Calculated properties

Compound & Space group & Theory & Result & experimental value \\
\hline
Sr3Ir2As4 & C2/m & r²SCAN & electrons per atom (filled shells, Ir 5d) 8.0; band centre from the Fermi level (filled shells, Ir 5d) -3.33 eV; electrons per atom (filled shells, As 4s) 1.7; band centre from the Fermi level (filled shells, As 4s) -11.26 eV; electrons per atom (filled shells, As 4p) 4.0; band centre from the Fermi level (filled shells, As 4p) -3.24 eV & - \\
orthorhombic MnAu4 & Immm, #71 & r²SCAN & net magnetic moment 0.86 μB per atom & MnAu4 (I4/m): saturation moment per atom 0.83 μB (macroscopic magnetization) \\